Calculated properties

MACE-MPA-0 (machine-learned potential) run on SnCoCa (No. 129) finished: cell volume (Z = 2) = 134.6 Å³
PET-OMAD-S+D3(BJ) (machine-learned potential) run on Ga3Se2S (No. 156) finished: volume of the conventional unit cell = 263.2 Å³, number of formula units Z = 2, volume per atom = 21.93 Å³
r2SCAN+rVV10 run on ScSb3Te6 (P21/m) finished: volume of the unit cell (Z = 2) = 645.0 Å³
r²SCAN run on Mg3Y4 (No. 191) finished: unit cell volume = 202.7 Å³, number of formula units Z = 1
r2SCAN+rVV10 run on lead pyrovanadate (No. 15) finished: volume of the unit cell (44 atoms) = 636.7 Å³
r2SCAN+rVV10 run on TaIn2Cl6 (No. 139) finished: unit-cell volume (18 atoms) = 473.9 Å³
LDA run on HgMg5S3Se3 (P3m1) finished: conventional cell volume (Z = 1) = 288.1 Å³
r²SCAN run on SrCaMg2Co2Ga4 (P4/mmm) finished: volume of the conventional unit cell = 202.3 Å³, number of formula units Z = 1